Simulation summary

Q: What does HSE06 hybrid DFT give for Ti2MoPt [P4/mmm]?
A: The computed VBM–CBM gap is 0.0 eV.

Q: What does r2SCAN meta-GGA give for AsNiY₂ [Amm2, orthorhombic]?
A: The computed VBM–CBM gap is 0.0 eV.

Q: What does r2SCAN meta-GGA give for AlC₂Hf₄O [P-6m2, hexagonal]?
A: The computed VBM–CBM gap is 0.0 eV.

Experiment gives WC (P-6m2) a band gap of 0 eV (a metal, no gap).
Q: What does HSE12s give for hexagonal tungsten monocarbide?
A: The computed VBM–CBM gap is 0.0 eV.

Task: estimate the HISS result for CuScTe2 [I-42d].
Answer: computed VBM–CBM gap 2.2 eV

Q: What does r2SCAN meta-GGA give for Ta2Co3Ge [P63/mmc]?
A: The computed VBM–CBM gap is 0.0 eV.

Task: estimate the HSE06 hybrid DFT result for FeLi₃MnO₆ [C2, monoclinic].
Answer: computed VBM–CBM gap 2.7 eV

Q: What does HSE06 hybrid DFT give for ordered BaSe₀.₂₅S₀.₇₅ [P2/m, monoclinic]?
A: The computed VBM–CBM gap is 2.7 eV.